DFT results

compound, space group, functional, remark, result
ScMnSi, P-62m, DFT-PBE, -, unit-cell volume 140.8 Å³; number of formula units Z 3
Ac2MgVO6, R-3, r²SCAN+U, -, "unit-cell volume (hexagonal axes, Z = 3) 373.8 Å³"
LaPd2Au2Ag, Imm2, DFT-HSE06, -, unit-cell volume 233.9 Å³; number of formula units Z 2; volume per atom 19.49 Å³
SrAl2SnO6, P-3m1, vdW-DF3-opt2, -, unit-cell volume (Z = 1) 121.9 Å³
Pb3CdS4, Pmm2, DFT-r2SCAN, -, unit-cell volume (8 atoms) 204.9 Å³; volume per atom 25.61 Å³
La4Y2O9, C2/m, DFT-r2SCAN, -, unit-cell volume 461.8 Å³; number of formula units Z 2; volume per atom 15.39 Å³
SrB2PtO6, R-3, DFT-HSE06, -, unit-cell volume (hexagonal axes) 345.1 Å³; number of formula units Z 3
ordered Ta0.5Nb0.5W, Fm-3m, DFT-HSE06, -, unit-cell volume (16 atoms) 266.3 Å³; volume per atom 16.64 Å³
CuBe2, I4/mmm, DFT-r2SCAN, -, unit-cell volume 54.00 Å³; number of formula units Z 2; volume per atom 9.000 Å³
NbTiSSe3, P3m1, r²SCAN+D3(BJ), -, unit-cell volume (6 atoms) 128.7 Å³
KLiSn2Te3, P63mc, r²SCANh, -, unit-cell volume 453.2 Å³; number of atoms in the cell 14; volume per atom 32.37 Å³
B6S, R-3m, DFT-r2SCAN, -, "unit-cell volume (hexagonal axes, Z = 6) 372.5 Å³; volume per atom 8.870 Å³"
Y3CrAl3Sn2, P-62m, DFT-r2SCAN, -, unit-cell volume 200.3 Å³; number of formula units Z 1
MgAlGaO4, Imma, MACE-MPA-0+D3(BJ) (machine-learned potential), -, unit-cell volume 280.6 Å³; number of atoms in the cell 28
Tl2Ag2PuSe4, C2/m, r²SCAN+rVV10, -, unit-cell volume (Z = 2) 469.4 Å³
Mn2Ir5AlB2, P4/mbm, DFT-r2SCAN, -, unit-cell volume (Z = 2) 253.4 Å³
Ag2Cu3Al5, C2/m, DFT-PBEsol, -, unit-cell volume (Z = 2) 300.5 Å³
WPt2Si3, Pmc21, MS0, -, unit-cell volume 174.0 Å³; number of atoms in the cell 12
Ag2FeCuP2O8, P-4, DFT-r2SCAN, -, unit-cell volume (Z = 1) 186.4 Å³
Ta7CrAu4, I4mm, DFT-HSE06, -, unit-cell volume (24 atoms) 411.9 Å³
Sc2Ge, Pnma, DFT-r2SCAN, -, unit-cell volume (12 atoms) 242.2 Å³; volume per atom 20.18 Å³
Na2NbO2(AsO4), C2/c, r²SCANh, -, unit-cell volume (80 atoms) 1079 Å³
NiRu, R-3m, CHGNet 0.3.0 (machine-learned potential), -, "unit-cell volume (hexagonal axes, 12 atoms) 151.7 Å³"
Ca2GeSe4, Pnma, r²SCAN+rVV10, -, unit-cell volume 799.4 Å³; number of atoms in the cell 28
Ni2TeS2, P4/mmm, r²SCAN+rVV10, -, unit-cell volume (5 atoms) 92.80 Å³; volume per atom 18.56 Å³
A15 V3Al, -, DFT-HSE06, doubtful, unit-cell volume (Z = 2) 108.1 Å³
Ta3W2Cr3N4, P4mm, DFT-PBE, -, unit-cell volume 137.5 Å³; number of formula units Z 1
SrFeAuP, P4/nmm, DFT-r2SCAN, -, unit-cell volume (8 atoms) 164.1 Å³; volume per atom 20.51 Å³
LaIrS6, R-3, DFT-r2SCAN, -, unit-cell volume (hexagonal axes) 481.0 Å³; number of atoms in the cell 24
Ca2CrOsO6, R-3, r²SCAN+rVV10, -, unit-cell volume (hexagonal axes) 332.1 Å³; number of formula units Z 3
AlNbO4, F-43m, DFT-HSE06, -, unit-cell volume 561.7 Å³; number of atoms in the cell 24; volume per atom 23.41 Å³
ordered Ba0.5Ca0.5N2, C2, DFT-PBEsol, -, unit-cell volume (12 atoms) 180.5 Å³